DFT results

SnZrS$_{4}$ (P$\bar{3}$m1) was studied in PET-OMAD-S+D3(BJ) (machine-learned potential), where its cell volume V equals 124.6 Å³, its number of atoms in the cell equals 6 and its volume per atom equals 20.76 Å³.
TaWS$_{4}$ (P$\bar{6}$m2) was studied in rev-vdW-DF2, where its cell volume V (Z = 1) equals 111.9 Å³.
Au$_{2}$Sc$_{2}$SeS$_{3}$ (Cm) was studied in DFT-HSE06, where its cell volume V (16 atoms) equals 418.6 Å³ and its volume per atom equals 26.16 Å³.
Within DFT-PBEsol, B2 ScRu is found to have a cell volume V (2 atoms) of 31.76 Å³.
BiTeBr (P6$_{3}$mc) was studied in r2SCAN+rVV10, where its cell volume V equals 210.7 Å³ and its number of formula units Z equals 2.
PtO2 (Pnma) was studied in DFT-r2SCAN, where its cell volume V (Z = 4) equals 135.1 Å³ and its volume per atom equals 11.26 Å³.
Ti$_{2}$H$_{3}$Br$_{3}$ (Amm2) was studied in r2SCAN+D3(BJ), where its cell volume V equals 345.7 Å³, its number of atoms in the cell equals 16 and its volume per atom equals 21.60 Å³.
Fe2Ni3Ge (P-3m1) was studied in CHGNet 0.3.0 (machine-learned potential), where its cell volume V (12 atoms) equals 140.0 Å³.